Computed values

We ran r²SCAN and r²SCAN+rVV10 on Ba2CaSe3 (P-3m1, #164) and found that its ωLO,max is 233 cm⁻¹. We ran r²SCAN+U and HSE06 on MoO6ScSr2 (P2_1/c, #14) and found that its ωLO,max is 770 cm⁻¹. When alpha-beryllium bromide is calculated with r²SCAN and r²SCAN+rVV10, the ωLO,max is 561 cm⁻¹. We ran r²SCAN and HSE06 on Ba4IrO6 (R-3c, #167) and found that its ωLO,max is 534 cm⁻¹. We ran r²SCAN+U+rVV10 and HSE06 on Ni(HSeO3)2·4H2O (C2/c, #15) and found that its ωLO,max is 3501 cm⁻¹. When Mg6CoO8 (Fm-3m) is calculated with r²SCAN+U and HSE06, the ωLO,max is 700 cm⁻¹. When Ba4Fe2S4I5 (I4/m) is calculated with r²SCAN+rVV10 and HSE06, the ωLO,max is 387 cm⁻¹. We ran r²SCAN and r²SCAN+rVV10 on RhTeCl (C2/m) and found that its ωLO,max is 258 cm⁻¹. We ran r2SCAN on calcium scandate (CaSc2O4) (Cmcm, #63) and found that its ωLO,max is 714 cm⁻¹. When Bi2NiO6Y (R3, #146) is calculated with r²SCAN+U and HSE06, the ωLO,max is 565 cm⁻¹. When eringaite (calcium scandium silicate) is calculated with r2SCAN, the ωLO,max is 982 cm⁻¹. We ran r²SCAN+U and HSE06 on F5LaV (C2/c, #15) and found that its ωLO,max is 591 cm⁻¹.